Simulation summary

| Compound | Symmetry | Functional | Result |
|---|---|---|---|
| SiSn | Pmma | GGA-PBEsol | unit cell volume (4 atoms) 106.3 Å³ |
| monoclinic Hf$_3$WSi$_2$ | #5 | LAK | unit cell volume (Z = 4) 424.5 Å³; volume per atom 17.69 Å³ |
| monoclinic Pt$_5$Au | #10 | EAM (force field) | unit cell volume (6 atoms) 92.16 Å³ |
| Pb2ClF5 | I4mm | DFT-LDA | unit cell volume 372.2 Å³; number of atoms in the cell 16; volume per atom 23.27 Å³ |
| tetragonal Nb$_2$ZrGeO$_8$ | #121 | r²SCAN | unit cell volume (24 atoms) 254.3 Å³ |
| orthorhombic sodium germanate | #36 | PET-OMat-S (machine-learned potential) | unit cell volume 346.1 Å³; number of atoms in the cell 24 |
| cubic europium monoxide | #225 | PBEsol, at 300 K with vibrations, on the crystal relaxed again in that | unit cell volume (8 atoms) 124.3 Å³; volume per atom 15.54 Å³ |
| rhombohedral MgTi$_2$(PO$_4$)$_3$ | #167 | r²SCAN | unit cell volume (hexagonal axes) 1309 Å³; number of formula units Z 6 |
| orthorhombic CaSO$_2$ | #41 | HSE | unit cell volume 230.5 Å³; number of atoms in the cell 16; volume per atom 14.41 Å³ |
| orthorhombic niobium nitride | #63 | MACE-MPA-0 (machine-learned potential) | unit cell volume (Z = 4) 87.16 Å³ |
| trigonal PbAl$_2$SnO$_6$ | #164 | SevenNet-l3i5 (machine-learned potential) | unit cell volume 124.9 Å³; number of formula units Z 1; volume per atom 12.49 Å³ |
| Li6VCl8 | Fm-3m | r2SCAN+U | unit cell volume 1081 Å³; number of formula units Z 4 |
| trigonal Pt$_2$Co$_3$ | #164 | BLYP | unit cell volume 78.41 Å³; number of atoms in the cell 5; volume per atom 15.68 Å³ |
| Tb2Ge2O7 | C2/m | r²SCAN | unit cell volume (22 atoms) 313.1 Å³ |
| CsLi5Bi2 | P3m1 | GGA-PBEsol | unit cell volume 222.6 Å³; number of formula units Z 1 |
| tetragonal Y$_2$Sb | #139 | r²SCAN | unit cell volume (12 atoms) 336.5 Å³ |